BaCdSb2 (space group I4/mmm) by r2SCAN+rVV10 → photon-energy span of the hyperbolic band 1.11 eV, chroma √(a*² + b*²) 12, L* 65, a* (CIE 1976 L*a*b*) -2, b* color value (+ yellow, − blue) -12, lowest principal plasma energy 0.34 eV